Computed values

According to MACE-MPA-0 (machine-learned potential), In<sub>2</sub>TeS (space group P4/mmm) has a conventional cell volume of 98.86 Å³ and a number of formula units Z of 1.
At the DFT-r2SCAN level, HfO2 (space group Pbcn) shows a volume of the conventional unit cell (Z = 4) of 145.2 Å³.
At the EAM (force field) level, fct CoPt shows a cell volume of 25.76 Å³, a number of atoms in the cell of 2 and a volume per atom of 12.88 Å³.
According to rev-vdW-DF2, KAu (space group I4/mmm) has a volume of the unit cell of 378.5 Å³ and a number of atoms in the cell of 8.
At the DFT-PBEsol level, wurtzite ZnO shows a unit cell volume (Z = 2) of 47.16 Å³.
According to DFT-r2SCAN, YbBe<sub>2</sub>As<sub>2</sub> (space group P-3m1) has a unit cell volume of 86.05 Å³ and a number of atoms in the cell of 5.
At the DFT-r2SCAN level, Ti(CO<sub>3</sub>)<sub>2</sub> (space group Pa-3) shows a unit cell volume of 425.2 Å³ and a number of formula units Z of 4.
At the r2SCAN+rVV10 level, CsLaS<sub>2</sub> (space group P-3m1) shows a cell volume (Z = 1) of 130.1 Å³ and a volume per atom of 32.53 Å³.
At the PET-MAD-S 1.6 (machine-learned potential) level, CdSc<sub>2</sub>S<sub>4</sub> (space group I-4) shows a unit cell volume of 374.6 Å³ and a number of atoms in the cell of 14.
At the HSE06+D3 level, cotunnite-type PbBr2 (space group Pnma) shows a unit-cell volume (Z = 4) of 353.4 Å³.
According to DFT (LDA), AlCu3 (space group P4/mmm) has a unit cell volume (4 atoms) of 46.50 Å³ and a volume per atom of 11.62 Å³.
According to DFT (LDA), PbPt<sub>2</sub>O<sub>3</sub> (space group Cmmm) has a unit-cell volume of 174.5 Å³ and a number of formula units Z of 2.
At the MACE-MPA-0 (machine-learned potential) level, Ga4NP2Sb (space group P3m1) shows a unit cell volume of 163.0 Å³ and a number of atoms in the cell of 8.
According to DFT-PBEsol, Ti<sub>2</sub>NbTaAl<sub>8</sub> (space group Cm) has a volume of the unit cell of 376.9 Å³ and a number of atoms in the cell of 24.
At the DFT-HSE06 level, Pd7Tl (space group I4/mmm) shows a volume of the unit cell (Z = 2) of 251.1 Å³.
At the SCAN level, NaSb (space group P4/mmm) shows a cell volume V (Z = 1) of 50.62 Å³ and a volume per atom of 25.31 Å³.
At the DFT-r2SCAN level, orthorhombic NiGe (space group Pnma) shows a cell volume of 106.2 Å³, a number of formula units Z of 4 and a volume per atom of 13.28 Å³.
According to r2SCAN+D3(BJ), ZrTeS<sub>4</sub> (space group C2/m) has a cell volume of 284.8 Å³ and a number of formula units Z of 2.
At the PBE+D3(BJ) level, WReSe<sub>4</sub> (space group P2<sub>1</sub>/m) shows a volume of the conventional unit cell (12 atoms) of 242.5 Å³ and a volume per atom of 20.21 Å³.
According to DFT-PBE, half-Heusler MnNiSb (space group F-43m) has a unit cell volume of 205.6 Å³ and a number of formula units Z of 4.
At the DFT-r2SCAN level, CsPa<sub>2</sub>P<sub>3</sub> (space group P-3m1) shows a unit-cell volume of 165.8 Å³ and a number of formula units Z of 1.
According to DFT-r2SCAN, MoFeCa2O6 (space group P21/c, #14) has a volume of the unit cell (20 atoms) of 228.8 Å³ and a volume per atom of 11.44 Å³.
According to DFT-PBE, Li<sub>5</sub>Cu<sub>2</sub>C<sub>12</sub> (space group P-6m2) has a unit cell volume (Z = 1) of 208.0 Å³.
According to DFT-HSE06, InAlSe<sub>2</sub> (space group I-42d) has a conventional cell volume (16 atoms) of 450.4 Å³ and a volume per atom of 28.15 Å³.